DFT results

Crystal & Symmetry & Case & Method & Remark & Result \\
\hline
YP$_{2}$ & P2$_{1}$/c & - & r2SCAN meta-GGA & - & states at the Fermi level 0.027 per eV per atom \\
amorphous SrTiO3 & - & Al on Ti's site, mean over sites & HSE06 hybrid DFT & this method missed its lab check; a learned potential made the glass; often inside a band & vertical level above valence band (charge -1 to 0) -0.02 eV; vertical level below conduction band (charge -1 to 0) 4.87 eV \\
LaCo$_{2}$Al$_{5}$ & Immm & - & r2SCAN meta-GGA & - & electrons per atom (filled shells, La 5d) 2.2; band centre from the Fermi level (filled shells, La 5d) -2.22 eV; electrons per atom (filled shells, La 4f) 0.2; band centre from the Fermi level (filled shells, La 4f) -1.34 eV; electrons per atom (filled shells, Co 3d) 8.1; band centre from the Fermi level (filled shells, Co 3d) -1.55 eV \\
Hg$_{2}$ZnS$_{3}$(110) & Cmc2$_{1}$ & HgS termination above HgS, from the bulk band edges & r2SCAN meta-GGA & - & surface electron affinity 5.07 eV \\